Computed values

With WC, we obtain for h-O3W (No. 191) a unit cell volume (12 atoms) of 180.4 Å³.
With EAM (force field), we obtain for Al6Co5Cu (No. 65) a unit cell volume of 315.7 Å³, a number of atoms in the cell of 24 and a volume per atom of 13.15 Å³.
With r2SCAN+rVV10, we obtain for K4O8P2Pd (No. 2) a unit cell volume (Z = 1) of 217.5 Å³.
Calculations on Fe2RuTa (No. 216) with r²SCAN yield a unit cell volume of 220.2 Å³ and a number of formula units Z of 4.
With HSE06, we obtain for CaCl2Cs2I2 (No. 139) a unit cell volume (Z = 2) of 587.9 Å³.
With r²SCAN, we obtain for Rb3NbO4 (Pmn21) a unit cell volume of 389.6 Å³ and a number of atoms in the cell of 16.
Calculations on FeLi5O8Si2 (No. 5) with PBE+U yield a unit cell volume (32 atoms) of 346.9 Å³.
With r2SCAN+U, we obtain for LaO4ScSr (No. 36) a unit cell volume of 413.0 Å³ and a number of formula units Z of 4.